First-principles data

- Li2NpF8 in No. 139: r2SCAN+U magnetization M 0.09 μB per atom
- LaYMn2Si4 in No. 6: r2SCAN meta-GGA magnetization M 0.00 μB per atom
- CdZn4Te5 in No. 156: r2SCAN+rVV10 magnetization M 0.00 μB per atom
- Ba4Sr2La2Co4O15 in No. 9: r2SCAN+U magnetization M 0.30 μB per atom
- Mg4InPSe4 in No. 156: r2SCAN+rVV10 magnetization M 0.00 μB per atom
- HgBe4Te4 in No. 160: r2SCAN meta-GGA magnetization M 0.00 μB per atom
- Cu7V6O19 in No. 2: r2SCAN+U+rVV10 magnetization M 0.00 μB per atom
- ZrIr in No. 63: r2SCAN meta-GGA magnetization M 0.00 μB per atom
- Zr5ZnPb3 in No. 193: r2SCAN meta-GGA magnetization M 0.00 μB per atom
- Y3Zr2N4 in No. 164: r2SCAN meta-GGA magnetization M 0.00 μB per atom
- hexagonal Gd2O3: r2SCAN meta-GGA magnetization M 0.00 μB per atom
- CdPaCl6 in R-3: r2SCAN+rVV10 magnetization M 0.12 μB per atom
- SrGa2GeN4 in No. 178: r2SCAN meta-GGA magnetization M 0.00 μB per atom
- YbSe4Br6 in No. 2: r2SCAN+rVV10 magnetization M 0.00 μB per atom
- Y4MgPt in No. 216: r2SCAN meta-GGA magnetization M 0.08 μB per atom
- Mo2OsAl4B2 in No. 65: r2SCAN meta-GGA magnetization M 0.00 μB per atom